First-principles data

According to DFT (r2SCAN), MgHg₂SeTe₂ (P3m1) has a unit cell volume (Z = 1) of 197.5 Å³.
At the r2SCAN+rVV10 level, Cs₂BaSrBi₂ (P2₁/m) shows a unit-cell volume (12 atoms) of 568.2 Å³ and a volume per atom of 47.35 Å³.
According to r2SCAN+D4, Y₂SbS₃I₃ (P2₁/m) has a unit cell volume of 623.3 Å³ and a number of formula units Z of 2.
According to OFR2, LaAu2AgAl2 (P-3m1) has a volume of the unit cell of 120.2 Å³ and a number of formula units Z of 1.
At the DFT (PBE) level, ErIrGe₃ (I4mm) shows a unit cell volume of 193.0 Å³ and a number of formula units Z of 2.
According to SevenNet-l3i5 (machine-learned potential), Ta2Cl (C2/m) has a unit cell volume of 110.7 Å³ and a number of formula units Z of 2.
At the DFT (PBEsol) level, WTa2N3 (P-6m2) shows a cell volume (6 atoms) of 62.77 Å³ and a volume per atom of 10.46 Å³.
According to DFT (r2SCAN), ZrNi₂Cu (Pmmn) has a conventional cell volume (8 atoms) of 106.4 Å³.
At the SevenNet-l3i5 (machine-learned potential) level, SrBaNb₂O₆ (P4/mmm) shows a volume of the unit cell of 140.2 Å³, a number of atoms in the cell of 10 and a volume per atom of 14.02 Å³.
According to DFT (PBEsol), ilmenite (TiFeO₃) has a cell volume V (hexagonal axes) of 303.1 Å³ and a number of atoms in the cell of 30.
According to DFT (r2SCAN), Fe4Ni15Rh (P4/mmm) has a unit cell volume of 219.8 Å³, a number of atoms in the cell of 20 and a volume per atom of 10.99 Å³.
According to DFT (PBE), Ba4HgSnS6 (P-3m1) has a unit cell volume (Z = 1) of 356.4 Å³ and a volume per atom of 29.70 Å³.
At the MACE-MPA-0 (machine-learned potential) level, Ba₂SnO₄ (I4/mmm) shows a unit cell volume of 238.2 Å³ and a number of formula units Z of 2.
According to PBE+U, Gd₂Co₅Si₈ (P-3m1) has a cell volume V (Z = 1) of 213.3 Å³.
At the PET-OMat-S (machine-learned potential) level, MnFe₂Ni₃ (Pmmm) shows a volume of the unit cell (Z = 1) of 68.38 Å³.
According to DFT (LDA), Fe₃Co (Cmmm) has a unit cell volume of 83.45 Å³ and a number of atoms in the cell of 8.
At the DFT (r2SCAN) level, MgCoGa (Imma) shows a unit cell volume (12 atoms) of 175.6 Å³.
According to BLYP, LaPd₂Ag₃ (P6/mmm) has a volume of the conventional unit cell of 130.3 Å³ and a number of atoms in the cell of 6.
According to DFT (r2SCAN), VOsSi (Pnma) has a cell volume of 166.4 Å³ and a number of atoms in the cell of 12.
According to vdW-DF-cx, Nb2Se (P4/nmm) has a volume of the unit cell (Z = 2) of 110.9 Å³ and a volume per atom of 18.49 Å³.
According to DFT (r2SCAN), SrGaAlSe₄ (P4/nbm) has a volume of the unit cell of 379.6 Å³ and a number of formula units Z of 2.
At the r2SCAN+rVV10 level, Na₃AuTe (P4/nmm) shows a unit cell volume (10 atoms) of 272.5 Å³ and a volume per atom of 27.25 Å³.
According to DFT (r2SCAN), Na₂BrI (P4/mmm) has a cell volume of 121.3 Å³ and a number of formula units Z of 1.
According to SevenNet-0+D3(BJ) (machine-learned potential), TeP2O6Cl2 (P-3) has a unit cell volume (Z = 1) of 224.7 Å³ and a volume per atom of 20.43 Å³.
At the DFT (PBEsol) level, TiHfCN (P4/mmm) shows a unit cell volume (Z = 1) of 42.99 Å³ and a volume per atom of 10.75 Å³.
At the DFT (r2SCAN) level, Ni3In2Ge (P6/mmm) shows a unit cell volume of 96.27 Å³ and a number of formula units Z of 1.
According to GAM, PdAuSn (F-43m) has a cell volume V of 276.9 Å³ and a number of atoms in the cell of 12.
At the r2SCAN+rVV10 level, V₂Au₃P₃ (C2/m) shows a unit cell volume of 2416 Å³, a number of atoms in the cell of 160 and a volume per atom of 15.10 Å³.
According to PBE+D3(BJ), SbTaF8 (Cmmm) has a cell volume (Z = 2) of 293.1 Å³.
At the SevenNet-0 (machine-learned potential) level, Zr₅NiZn₄ (P4/mmm) shows a volume of the unit cell (10 atoms) of 182.2 Å³ and a volume per atom of 18.22 Å³.
At the PET-MAD-S 1.6 (machine-learned potential) level, AlB₂P₃ (P3m1) shows a volume of the unit cell (Z = 1) of 85.62 Å³ and a volume per atom of 14.27 Å³.
According to DFT (LDA), ScSi₂ (I4/mmm) has a unit cell volume of 95.74 Å³ and a number of formula units Z of 2.